At the GGA-PBEsol level, Mg2CdZnTe4 (P-42m) shows a unit cell volume of 257.6 Å³ and a number of formula units Z of 1.